First-principles data

DFT-r2SCAN run on La2Pt4ZnSi3 [P-4m2] finished: energy above hull (E_hull) = 0.0 meV per atom, energy of cohesion = 5.74 eV atom⁻¹, DOS at the Fermi level = 0.49 per eV per atom, unrenormalised electronic heat capacity coefficient = 11.5 mJ/(mol K²), ρ = 10.85 g/cc, ΔEf with SOC = -1.115 eV atom⁻¹
DFT-r2SCAN run on VMo₂Al intermetallic [Ama2] finished: energy above hull (E_hull) = 5 meV per atom, energy of cohesion = 5.15 eV atom⁻¹, DOS at the Fermi level = 0.59 per eV per atom, unrenormalised electronic heat capacity coefficient = 5.56 mJ/(mol K²), ρ = 7.66 g/cc
DFT-r2SCAN run on MgBeSi₂P₄ [I-4] finished: vibrational entropy S_vib at T = 50 K = 6.4 J/(mol K), vibrational entropy S_vib at T = 100 K = 32.0 J/(mol K), vibrational entropy S_vib at T = 200 K = 95.2 J/(mol K), vibrational entropy S_vib at T = 298 K = 152.8 J/(mol K), vibrational entropy S_vib at T = 600 K = 276.0 J/(mol K), vibrational entropy S_vib at T = 1000 K = 373.6 J/(mol K)
DFT-r2SCAN run on SrHfPt [P4/nmm] finished: energy above hull (E_hull) = 24 meV per atom, energy of cohesion = 5.41 eV atom⁻¹, DOS at the Fermi level = 0.76 per eV per atom, unrenormalised electronic heat capacity coefficient = 5.40 mJ/(mol K²), ρ = 9.40 g/cc, ΔEf with SOC = -0.796 eV atom⁻¹
PBEsol+DMFT run on SmYCo [Immm] finished: Sommerfeld coefficient = 10.047 mJ/(mol K²)
DFT-r2SCAN run on barium aluminum germanide (BaAlGe₃) [Fmm2] finished: energy above hull (E_hull) = 103 meV per atom, energy of cohesion = 3.79 eV atom⁻¹, DOS at the Fermi level = 0.31 per eV per atom, unrenormalised electronic heat capacity coefficient = 3.60 mJ/(mol K²), ρ = 5.45 g/cc
DFT-r2SCAN run on Y₂MgNi intermetallic [P4/mmm] finished: energy above hull (E_hull) = 34 meV per atom, energy of cohesion = 3.86 eV atom⁻¹, DOS at the Fermi level = 0.67 per eV per atom, unrenormalised electronic heat capacity coefficient = 6.32 mJ/(mol K²), ρ = 4.61 g/cc
DFT-r2SCAN run on Ir₅In₆ intermetallic [Immm] finished: energy above hull (E_hull) = 41 meV per atom, energy of cohesion = 4.74 eV atom⁻¹, DOS at the Fermi level = 0.33 per eV per atom, unrenormalised electronic heat capacity coefficient = 8.5 mJ/(mol K²), ρ = 13.93 g/cc, ΔEf with SOC = -0.166 eV atom⁻¹